DFT results

Q: What does PBEsol give for InAlSb2 (space group Cmmm)?
A: The unscreened plasma energy averaged over polarisation directions is 7.794 eV and the (ρλ)_avg over directions is 9.420 10⁻¹⁶ Ω m².